| compound | space group | system | theory | remark | result | observed |
|---|---|---|---|---|---|---|
| Ca2Ir3Al9 | Cmcm | (100) surface, ending in CaIrAl2 over Al | r2SCAN | - | outer atoms move out from slab middle (Ca) 0.41 Å; outer atoms move out from slab middle (Al) -0.05 Å; outer atoms move out from slab middle (Ir) -0.16 Å | - |
| cubic VH2(111) deposited on tetragonal TiAl3(001) | - | - | r2SCAN+rVV10 | - | work of separation 2.98 J/m²; shortest distance across 1.84 Å; contact potential 0.17 eV | - |
| MgSc2O | R3m | - | mBEEF | - | calculated band gap 0.0 eV | - |
| Pd5PtTi6 | No. 71 | - | r2SCAN | - | bulk modulus 172 GPa | - |
| Al2P4Sr3 | No. 15 | electrons | r2SCAN + SOC | - | highest power factor over relaxation time (300 K) 12 ×10¹⁰ W/(m K² s); highest power factor over relaxation time (600 K) 27 ×10¹⁰ W/(m K² s); highest power factor over relaxation time (900 K) 38 ×10¹⁰ W/(m K² s) | - |
| aluminum yttrium silicon oxynitride glass (Y/(Al+Y+Si) = 0.23, Si/(Al+Y+Si) = 0.2, N/(N+O) = 0.1) | - | - | r2SCAN | a learned potential made the glass | static dielectric constant 9.914 | - |
| Ge4La2Ni3Sc | No. 115 | - | r2SCAN | - | absorption of a small sphere in water (400 to 700 nm) 16 μm²/μm³; absorption of a small sphere in water (700 to 1350 nm) 6.5 μm²/μm³ | - |
| SbSe3Si | No. 148 | Sb and Si on each other's sites, charge: 0 | r2SCAN+rVV10 | - | energy to exchange two nearby atoms 1.71 eV | - |
| BCuTi | No. 164 | - | PBEsol | - | volume 11 Å³/atom | - |
| BaLaMn2S5 | No. 123 | (001) biaxial strain, ε∥ = +1.5%, ε⊥ = 0 | PBEsol+DMFT | - | largest lasting moment of a d shell in the paramagnet 3.926 μB; largest instantaneous moment of a d shell 4.044 μB | - |
| Al3F12Fr2K | No. 166 | - | r2SCAN | - | mean Bader basin volume (Fr) 39.1 Å³; mean Bader basin volume (K) 18.3 Å³; mean Bader basin volume (Al) 3.0 Å³; mean Bader basin volume (F) 14.3 Å³ | - |
| CuGaMg2Se4 | No. 121 | N_Se center, under the most favorable growth conditions for the defect | r2SCAN with HSE06 band edges | further charges may be stable | formation energy with Fermi level at valence band top (charge 0) 2.58 eV; formation energy with Fermi level at valence band top (charge -1) 3.26 eV | - |
| (10-12)-oriented O6Ru2Sr surface | No. 193 | 2 O termination above Ru | r2SCAN | - | mean surface energy 0.88 J/m²; filled surface states above valence top 0.53 eV; mean tensile surface stress averaged over directions 0.5 N/m | - |
| rock-salt CZr | No. 225 | partner: SrTiO3(001) | r2SCAN with HSE06's edges | - | Schottky barrier for electrons against SrTiO3(001) by r2SCAN with HSE06's edges 0.75 eV; Schottky barrier for holes against SrTiO3(001) by r2SCAN with HSE06's edges 2.58 eV | - |
| CaCo2Ga | No. 194 | - | r2SCAN | - | nearest neighbours (Co–Ga) 2.39 Å; nearest neighbours (Ca–Co) 2.74 Å | - |
| rutile O2Sn | No. 136 | biaxial ε∥ = +1%, (100) plane | rigid-ion Morse (force field) | - | lowest optical phonon at the zone centre (negative if imaginary) 170.8 cm⁻¹ | - |
| Al2As3BiGa2 | No. 42 | - | PBEsol | doubtful: the gap is so narrow that the bands may be inverted | hole mass (harmonic mean over directions) 0.074 m_e | - |
| La2SSe2 | No. 71 | - | PET-OMAD-S (machine-learned potential) | - | lowest optical phonon at the zone centre (negative if imaginary) 53.43 cm⁻¹ | - |
| Cu2La2Mg3 | No. 12 | - | r2SCAN | - | states at the Fermi level per eV per atom of its element (La 5d) 0.98; states at the Fermi level per eV per atom of its element (La 4f) 0.093; states at the Fermi level per eV per atom of its element (Cu 3d) 0.067 | - |
| Sr3In2O6 | I4/mmm | -0.75% biaxial strain in the (001) plane | r2SCAN | - | lattice constant a 4.095 Å; lattice constant c 20.55 Å; density 5.672 g/cm³; mean distance to the nearest neighbour 2.184 Å; shortest distance from O to its first shell of neighbours 2.075 Å; longest distance from O to its first shell of neighbours 2.090 Å | - |
| Pb2S6UY | No. 146 | - | r2SCAN+rVV10 | - | electron mass (in the ab plane) 4.9 m_e; electron mass (along c) 18 m_e | - |
| AlCrTa | No. 74 | - | r2SCAN | - | net magnetic moment 0.0 μB/atom | - |
| GaInO6Zn3 | No. 8 | - | HSE06 | - | calculated band gap 2.7 eV | GaInO6Zn3 (amorphous): optical gap 2.95 eV (298 K, nominal target composition, film Zn content differs, Tauc plot) |
| TeZn | No. 181 | holes | r2SCAN + SOC | The undoped crystal's own electrons and holes change the coefficient by 10 μV/K or more up to 10¹⁸ per cm³ at 900 K, and the second set's often at heavier doping and lower temperature too. Those values hang on the gap, and on giving electrons and holes the same relaxation time. r2SCAN usually makes a gap too narrow. HSE06 gives these bands a gap of 1.28 eV | Seebeck coefficient at 300 K (doping 1e+18 per cm³) 444 μV/K; Seebeck coefficient at 300 K (doping 1e+19 per cm³) 247 μV/K; Seebeck coefficient at 300 K (doping 1e+20 per cm³) 81 μV/K | - |